DFT results

Crystal, Functional, G0W0 Fermi surface complexity factor for holes, G₀W₀ quasiparticle hole mass in the direction of smallest mass [mₑ], G0W0 hole effective mass along the heaviest direction [mₑ], Assured hole complexity factor (G0W0), Assured hole DOS mass m_dh from single-shot GW [mₑ]
langasite-type SNGS, G0W0@r2SCAN, 5.0, 1.10, 18.5, 2.6, 5.71